a vertical GeS/MoS2 heterostructure of monolayers was studied in r2SCAN+rVV10 with HSE06 band edges (remark: this method failed a lab check: barrier for holes), where its VBM of the bottom layer relative to the top layer equals -0.671 eV. UWN4 (uranium tungsten nitride) [P4/mmm] (biaxially strained by +0.5% in the (001) plane) was studied in PBEsol, where its electronic DOS in a window of about ±0.2 eV centered on the Fermi energy equals 0.401 states/eV per atom, its energy relative to the unstrained structure equals 1.111 meV/atom and its direction-averaged in-plane stress σip (positive for tension) equals 3.224 GPa.